Calculated properties

| Compound | Space group | Method | Remark | Formation energy [eV per atom] |
|---|---|---|---|---|
| Li6Sr5 | Cmmm | GGA-PBEsol | - | 0.0 |
| Mn7Ru6 | C2 | r2SCAN meta-GGA | - | 0.1 |
| C4H10I3NZr | P-1 | r²SCAN+rVV10 | - | -0.4 |
| Mg2CuScS4 | I-42m | SCAN | doubtful: it includes the strain energy of another functional's geometry | -1.5 |
| Y2BiO2 | I4/mmm | r2SCAN meta-GGA | - | -2.9 |
| ordered Cd0.8Zn0.2Se | I-4 | MACE-MPA-0 (machine-learned potential) | - | -0.7 |
| NdMn3V4O12 | R-3 | r²SCAN+U | - | -2.6 |
| TiW2Si6 | C222 | r2SCAN meta-GGA | - | -0.4 |
| Cu3BiTe4 | C2/m | GGA-PBEsol | - | 0.0 |
| InGa2Al3P6 | R3 | PET-MAD-S 1.6+D3(BJ) (machine-learned potential) | - | -0.6 |
| ordered Hf0.5Ti0.5Fe2 | P-3m1 | optB88-vdW | doubtful: it includes the strain energy of another functional's geometry | -0.3 |
| MnSeF | P3m1 | HSE06 hybrid DFT | doubtful: it includes the strain energy of another functional's geometry | -1.5 |
| Cu3Au4Ga2 | C2/m | r2SCAN meta-GGA | - | -0.1 |
| Ga3AsSb2 | P-4m2 | HSE06 hybrid DFT | doubtful: it includes the strain energy of another functional's geometry | -0.3 |
| Cu3Li | Pm-3m | r2SCAN meta-GGA | - | 0.0 |
| Tl2BaCd2O4 | C2/m | r2SCAN meta-GGA | - | -1.3 |